{"compound": "MgGeO3", "space_group": "P2_1/m", "system": "positive charge carriers (holes)", "method": "r2SCAN with spin–orbit coupling", "thermopower at 900 K for a doping level of 1e+18 cm⁻³ [μV/K]": 886, "thermopower at 900 K for a doping level of 1e+19 cm⁻³ [μV/K]": 688, "thermopower at 900 K for a doping level of 1e+20 cm⁻³ [μV/K]": 490, "thermopower at 900 K for a doping level of 1e+21 cm⁻³ [μV/K]": 292}
{"compound": "CoPt5", "space_group": "P4/mmm", "method": "vdW-DF-C09", "density of electronic states g(E) within roughly 0.2 eV on either side of the Fermi level [states/eV per atom]": 1.413, "DOS spin polarization near E_F [%]": -9.82, "largest on-site spin moment [μ_B]": 1.931}
{"compound": "Fm-3m Ag(111) on Pnma BiCuS2(001), fit 3", "method": "r2SCAN+rVV10 with HSE06 band edges", "remark": "this method failed a lab check: a barrier's change between two metals on one substrate", "Schottky barrier Φ_n [eV]": -0.206, "Schottky barrier Φ_p [eV]": 1.41}
{"compound": "GeGa2O4", "space_group": "Ama2", "system": "(010) in-plane biaxial strain of +2%, no out-of-plane cell relaxation", "method": "HSE06+BSE", "lowest direct exciton binding energy [eV]": 0.660, "energy of the lowest optically active exciton [eV]": 3.970, "index of refraction at 589 nm (excitons included)": 2.086}
{"compound": "Pd3Au3InAl2", "space_group": "P-62m", "method": "DFT-r2SCAN", "D(E_F) with spin-orbit interaction [per eV per atom]": 0.22}
{"compound": "Ag10Si4O13", "space_group": "P-1", "system": "P-for-Si substitution, 2i site, fractional coordinates 0.07, 0.97, 0.25, in equilibrium with the competing phases the host would decompose into", "method": "r2SCAN with HSE06 band edges", "energy of formation for net charge +1 with the electron chemical potential at the VBM [eV]": -0.53, "energy of formation for net charge 0 with the electron chemical potential at the VBM [eV]": 1.05}
{"compound": "Pd2AuAl2", "space_group": "Cmc21", "method": "DFT-r2SCAN", "CIELAB lightness": 76, "CIE 1976 a* coordinate": 5, "CIELAB yellow-blue coordinate b*": 5, "CIELAB chroma C*": 7}
{"compound": "NpCl3", "space_group": "P6_3/m", "system": "(0001) facet, thickness t = 10.5 Å", "method": "DFT-r2SCAN", "magnetic moment [μB per atom]": 1.00}